According to r2SCAN+rVV10, Fm-3m K<sub>2</sub>Pt(111)/Fd-3m Si(100) has a shortest interatomic distance across the interface of 2.29 angstrom and an interface dipole potential step ΔV of -3.06 eV.
According to r2SCAN, sulvanite-type Cu<sub>3</sub>TaS<sub>4</sub> has a conduction-band effective mass of 1.30 m₀.
According to PBEsol, Ni<sub>2</sub>Ru<sub>3</sub> (Immm) has a bulk elastic modulus of 293 GPa.
At the r2SCAN+U+rVV10 level, MgV<sub>6</sub>O<sub>5</sub>F<sub>19</sub> (P1) shows a main component V<sub>zz</sub> of the EFG tensor at Mg of 0.73 ×10²¹ V/m², a Mg quadrupolar asymmetry parameter η<sub>Q</sub> of 0.58, a Mg NQCC (absolute value) of 3.51 MHz and a position of the highest-frequency peak in the magnesium NQR spectrum of 0.997 MHz.
At the r2SCAN level, YMgIr4 (F-43m) shows an unscreened Drude plasma frequency ħω_p of 3.50 eV, a lowest plasmon energy of 9.85 eV, a −ε′/ε″ (633 nm) of 0.28, a solar absorptance α<sub>s</sub> (opaque) of 32 %, a visible light transmission (VLT) through a 10 nm film of 10 % and an absorptive part ε<sub>2</sub> of the interband dielectric function averaged from 800 to 2500 nm of 61.
According to PET-OMat-S+D3(BJ) (machine-learned potential), the (1 0 0) face of BeOsSi (I4mm) (8.9 Å film) has a surface energy γ of 3.45 J m-2.
At the r2SCAN+rVV10 level, Pm-3m YAg(111)/P6<sub>3</sub>/mmc InSe(0001), fit 2 (remark: this method failed a lab check: work of separation) shows an ideal work of separation (W<sub>sep</sub>) of 2.16 J m-2.
According to r2SCAN, Bi<sub>2</sub>O<sub>2</sub>Te (I4/mmm) has an enthalpy of formation of -0.95 eV/atom.
At the r2SCAN level, the (0 0 1) face of BeO (P4<sub>2</sub>/mnm) (BeO-terminated, with BeO beneath) shows a surface energy γ of 1.97 J m-2.
According to r2SCAN, alpha-GaPO4 (P3121) has an electron Fröhlich coupling constant of 2.22, a binding energy of the electron polaron of 153 meV, an electron-polaron mass m<sub>pol</sub> of 0.77 m₀, a Frohlich coupling strength for holes of 13.4 and an average ħω_LO of 67 meV.
According to r2SCAN, chalcopyrite GaAlAs2 (I-42d) has a highest thickness-shear piezoelectric coupling K² of 0.4 %, a largest effective e<sub>31</sub> of a substrate-clamped film of 0.15 C m⁻² and a maximum energy harvesting figure of merit of 0.2 GPa.
At the r2SCAN+rVV10 level, Sn<sub>2</sub>SiSe<sub>4</sub> (P2<sub>1</sub>/c) shows a Si–Se nearest-neighbor distance of 2.27 angstrom and a Sn–Se nearest-neighbor distance of 2.77 angstrom.
At the r2SCAN level, MoRh (P-6m2) shows a D(E) averaged from about 0.2 eV below to about 0.2 eV above E<sub>F</sub> of 0.910 states/eV per atom, a mean Fermi velocity ⟨v<sub>F</sub>⟩ of 4.986 10⁵ m/s, a Hill shear modulus of 111.0 GPa, a Young's modulus (Voigt–Reuss–Hill average) of 294.5 GPa, an elastic constant C<sub>11</sub> of 403.7 GPa and an elastic constant C<sub>12</sub> of 248.2 GPa.
According to r2SCAN, ScZrCS (P63mc) has an unscreened Drude plasma frequency ħω_p of 3.90 eV, a smallest principal value of unscreened ħω_p of 1.22 eV, a lowest plasmon energy of 19.98 eV, a solar absorptance α<sub>s</sub> (opaque) of 58 %, a visible light transmission (VLT) through a 10 nm film of 36 % and a hyperbolic bandwidth of 0.74 eV.
According to r2SCAN with spin–orbit coupling, n-type carriers in ThPSe (P4/nmm) (remark: The undoped crystal's own electrons and holes change the coefficient by 10 μV/K or more up to 10²¹ per cm³ at 300 K, up to 10²¹ at 600 K and up to 10²¹ at 900 K, and the second set's often at heavier doping and lower temperature too. Those values, of which some even have their sign reversed, hang on the overlap, and on giving electrons and holes the same relaxation time. r2SCAN can close a real gap) has a S at carrier concentration 1e+21 cm⁻³ and T = 600 K of 1 μV K⁻¹.
At the HSE06 level, Rb<sub>4</sub>Cu<sub>2</sub>SbP (Amm2) shows a calculated band gap E<sub>g</sub> of 1.78 eV.
According to HSE06+D3(BJ), V<sub>4</sub>S<sub>6</sub>TeSe (P1) has a highest spin magnetic moment among all atomic sites of 1.293 μB.
According to DD-RSH-CAM, Se vacancy in CuAl3P2Se2 (P-4m2) has an ε(0/+2) − E<sub>v</sub> of 0.84 eV, an E<sub>c</sub> − ε(0/+2) of 1.56 eV, an ε(-1/0) − E<sub>v</sub> of 1.43 eV, an E<sub>c</sub> − ε(-1/0) of 0.96 eV, an ε(-2/-1) − E<sub>v</sub> of 2.15 eV and an E<sub>c</sub> − ε(-2/-1) of 0.25 eV.
According to r2SCAN, MoP on β-Ga2O3(100) has an interfacial energy σ of 2.32 J m-2.
According to r2SCAN, Ti<sub>6</sub>C<sub>2</sub>O<sub>2</sub>N (C2/m) has an imaginary dielectric function ε<sub>2</sub> (interband only) at 3 eV of 7.8 and an imaginary dielectric function ε<sub>2</sub> (interband only) at 5 eV of 6.8.
At the r2SCAN+rVV10 with HSE06 band edges level, a substitutional manganese impurity at the silicon site in SiS<sub>2</sub> (P2<sub>1</sub>/c) shows a ZPL energy for electron capture by the 0 charge state of 2.31 eV, a relaxation energy for electron capture in charge state 0 of 0.52 eV, an avg. phonon energy (e⁻ capture at q = 0) of 42 meV, a lower limit on the Huang–Rhys factor for electron capture by a center of charge 0 of 12.5 and a photoluminescence peak energy for radiative recombination of a conduction-band electron with the defect in charge state 0 of 1.79 eV.
According to r2SCAN, Nb<sub>4</sub>Ru<sub>5</sub>Ir (P-1) has an average Bader volume of Nb of 12.7 Å3, an average Bader volume of Ru of 16.9 Å3 and an average Bader volume of Ir of 18.9 Å3.
At the HSE06 level, NaBaRu<sub>2</sub>O<sub>8</sub> (C2/m) shows a maximum absolute site-projected moment within Ru spheres of 0.64 μB and a maximum absolute site-projected moment within O spheres of 0.15 μB.
According to r2SCAN shifted to the HSE06 gap with spin–orbit coupling, Ca<sub>5</sub>PoSe<sub>4</sub> (I4/m) has a calculated offset of the absorption onset above the band gap of 0.56 eV, a direct absorption edge (α = 10 μm⁻¹) of 3.72 eV, a 589 nm absorption coefficient due to k-conserving transitions of 0.00 per μm and an ideal solar conversion efficiency of a 0.5 micron thick PV cell without phonon-assisted absorption of 5.5 %.